r2SCAN+rVV10 gives tetragonal TiAl3(001) grown on orthorhombic Bi2TeO6(010) a smallest cross-interface atomic separation of 1.76 Å and an interfacial dipole of -1.77 eV.
r2SCAN+rVV10 predicts that cubic TiN(100) grown on orthorhombic YAlO3(001) has a smallest cross-interface atomic separation of 2.02 Å and an interfacial dipole of -0.223 eV.
r2SCAN+rVV10 predicts that cubic Fe4N(111) grown on cubic Rb2S(111) has a smallest cross-interface atomic separation of 2.88 Å and an interfacial dipole of 2.69 eV.
r2SCAN+rVV10 gives face-centered cubic Pd(110) grown on cubic BP(110) a smallest cross-interface atomic separation of 2.10 Å and an interfacial dipole of -0.59 eV.
r2SCAN+rVV10 gives P63/mmc ZrNi3(10-11) on Fm-3m BaSe(100) a smallest cross-interface atomic separation of 2.35 Å and an interfacial dipole of 1.84 eV.
r2SCAN+rVV10 predicts that hexagonal Tb(0001) grown on orthorhombic CrSBr(001) has a smallest cross-interface atomic separation of 2.93 Å and an interfacial dipole of -2.11 eV.
r2SCAN+rVV10 predicts that hexagonal MoP(10-10) grown on triclinic Ca2V2O7(101) has a smallest cross-interface atomic separation of 1.65 Å and an interfacial dipole of 1.73 eV.
r2SCAN+rVV10 gives tetragonal Si3Ge(110) [diamond structure (100)] grown on orthorhombic Ba3P4(010) a smallest cross-interface atomic separation of 2.34 Å and an interfacial dipole of 2.34 eV.
r2SCAN+rVV10 gives I41md TaAs(001) on I4/m Hf5Te4(110) a smallest cross-interface atomic separation of 2.66 Å.
r2SCAN+rVV10 predicts that fcc Cu(100) grown on tetragonal Sr3SiO5(100) has a smallest cross-interface atomic separation of 2.07 Å and an interfacial dipole of 2.67 eV.
r2SCAN+rVV10 predicts that orthorhombic CoB(001) grown on tetragonal MgF2(110) has a smallest cross-interface atomic separation of 1.97 Å and an interfacial dipole of -0.07 eV.
r2SCAN+rVV10 gives CrSi2-type TaGe2(10-11) grown on hexagonal AlN(10-10), lattice match 2 a smallest cross-interface atomic separation of 1.93 Å and an interfacial dipole of 0.852 eV.
r2SCAN+rVV10 gives delafossite PtCoO2(0001) grown on orthorhombic Si2N2O(010), lattice match 3 a smallest cross-interface atomic separation of 2.02 Å and an interfacial dipole of -0.406 eV.
r2SCAN+rVV10 gives Pm-3m Ti3AlN(100) on P-3m1 SrZn2As2(10-11) a smallest cross-interface atomic separation of 2.46 Å and an interfacial dipole of 0.917 eV.
r2SCAN+rVV10 gives fcc Cu(100) grown on orthorhombic CaSO4(010) a smallest cross-interface atomic separation of 2.24 Å and an interfacial dipole of 0.750 eV.
r2SCAN+rVV10 gives tetragonal Pd4Se(110) grown on tetragonal Si3Ge(112) [diamond structure (110)] a smallest cross-interface atomic separation of 2.27 Å and an interfacial dipole of -0.11 eV.
r2SCAN+rVV10 predicts that fcc Cu(111) grown on β-Li3Sb(110), lattice match 2 has a smallest cross-interface atomic separation of 2.44 Å and an interfacial dipole of 1.21 eV.
r2SCAN+rVV10 predicts that P63/mmc Ti3AlC2(0001) on P4/nmm NdOCl(001) has a smallest cross-interface atomic separation of 2.46 Å and an interfacial dipole of 1.37 eV.
r2SCAN+rVV10 predicts that ζ-Fe2N-type W2C(101) grown on rhombohedral LaSb5O12(10-11) has a smallest cross-interface atomic separation of 1.92 Å and an interfacial dipole of -0.748 eV.
r2SCAN+rVV10 predicts that tetragonal MnIr(101) grown on hexagonal BeO(10-10) has a smallest cross-interface atomic separation of 2.00 Å and an interfacial dipole of 0.84 eV.
r2SCAN+rVV10 gives Pu2C3-type Y2C3(100) grown on kesterite-type Cu2ZnGeTe4(001) a smallest cross-interface atomic separation of 2.05 Å and an interfacial dipole of -2.27 eV.
r2SCAN+rVV10 gives cubic Fe(100) grown on half-Heusler YNiSb(100) a smallest cross-interface atomic separation of 2.36 Å and an interfacial dipole of 0.26 eV.
r2SCAN+rVV10 gives Fm-3m LaTe(100) on P63mc ZnO(10-10) a smallest cross-interface atomic separation of 2.32 Å and an interfacial dipole of -1.30 eV.
r2SCAN+rVV10 gives orthorhombic YBO3(100) grown on rhombohedral RbLuO2(0001) a smallest cross-interface atomic separation of 3.00 Å.
r2SCAN+rVV10 gives I-43d Bi4Ge3O12(110) on F-43m CdSe(110) a smallest cross-interface atomic separation of 2.20 Å.
r2SCAN+rVV10 gives L12 TmIn3(100) grown on monoclinic GdNbO4(110) a smallest cross-interface atomic separation of 2.16 Å and an interfacial dipole of 1.82 eV.
r2SCAN+rVV10 predicts that A15 W(110) grown on 1:2 ordered perovskite Ba3MgNb2O9(11-20) has a smallest cross-interface atomic separation of 1.94 Å and an interfacial dipole of 1.55 eV.
r2SCAN+rVV10 gives CsCl-type TiTc(110) grown on tetragonal InGaSb2(100) [zincblende (110)] a smallest cross-interface atomic separation of 2.51 Å and an interfacial dipole of 0.17 eV.
r2SCAN+rVV10 gives pyrite CoS2(100) grown on cubic BN(100) a smallest cross-interface atomic separation of 1.85 Å and an interfacial dipole of 0.16 eV.
r2SCAN+rVV10 predicts that cubic Si(100) grown on emplectite BiCuS2(001) has a smallest cross-interface atomic separation of 2.29 Å and an interfacial dipole of -0.308 eV.
r2SCAN+rVV10 gives α-Al(100) grown on tetragonal TlInSe2(110) a smallest cross-interface atomic separation of 2.96 Å and an interfacial dipole of 0.424 eV.
r2SCAN+rVV10 gives trigonal ZrTe2(0001) grown on rhombohedral RbTmO2(0001) a smallest cross-interface atomic separation of 3.70 Å and an interfacial dipole of 3.49 eV.